| crystal | space group | method | unit cell volume [Å³] | number of atoms in the cell |
|---|---|---|---|---|
| BaSrPt2Al3 | Cm | DFT (PBEsol) | 316.1 | 14 |